r²SCAN+rVV10 gives cubic Br1 Mo1 S1 [F-43m, #216] a magnetic moment of 0.00 μB/formula unit.
r²SCAN predicts that tetragonal Ba8 Bi5 S1 [I-4, #82] has a total magnetic moment per formula unit of 0.00 μB.